Calculated properties

Crystal & Symmetry & System & Method & Remark & Result \\
\hline
2H-copper indium oxide & - & - & r2SCAN & - & conduction-band effective mass 0.51 m_0 \\
Ba$_{2}$V$_{4}$Te$_{3}$O$_{18}$ & C2/c & - & r²SCAN shifted to the HSE06 gap & - & index of refraction at 589 nm almost perpendicular to the ab-plane 2.07; refractive index along the b axis at 589 nm 2.09; n (λ = 589 nm, E at 8° to a) 2.19 \\
In5Te6 & C2/m & - & MACE-MPA-0 (machine-learned potential) & - & heat of formation -0.3 eV atom⁻¹ \\
C$_{12}$H$_{14}$CuF$_{3}$O$_{2}$ & P$\bar{1}$ & - & r²SCAN+rVV10 & - & conduction-band density-of-states effective mass 5.7 m_0; conduction band effective density of states N$_{c}$ at room temperature 3.4e+20 cm⁻³; spacing of the two lowest CBs 0.48 eV; valence-band hole effective mass 11 m_0; m$_{dh}$* 7.1 m_0; effective density of states for holes at room temperature 4.8e+20 cm⁻³ \\
SrPb$_{2}$SnTe$_{4}$ & P2/m & - & PBEsol & - & volume per atom 34 A^3/atom \\
SiC & - & Co migration by the interstitial mechanism, 3C, charge 0, unpaired electrons: 1 & r2SCAN & this method missed its lab check & migration energy for three-dimensional diffusion 2.58 eV \\
PrCuGa3 & I4mm & Ga migration by the vacancy mechanism, path: the easiest & r²SCAN on a learned potential's paths & - & activation barrier for hopping 0.47 eV \\
tetragonal K$_{2}$HgO$_{2}$(001) with an orthorhombic FeP$_{2}$(101) overlayer & - & - & r²SCAN+rVV10 with HSE06 band edges & - & valence band step from K$_{2}$HgO$_{2}$ to FeP$_{2}$ 0.14 eV; conduction band step from K$_{2}$HgO$_{2}$ to FeP$_{2}$ -1.53 eV \\